Computed values

formula & symmetry & case & functional & average volume per atom [Å³/atom] \\
\hline
Fe4Co2SiGe & P-4m2 & - & MACE-MPA-0 (machine-learned potential) & 11.5 \\
Cd3Hg2ZnTe6 & Cm & +3% biaxial strain in the (001) plane & PBEsol & 34.4 \\